Calculated properties

compound; symmetry; system; functional; defect formation energy [eV]
Ge5Si2C; Cm; neutral Ge-on-Si antisite (site 2 of 2), 32-atom cell, from the pure elements; PBEsol; 0.06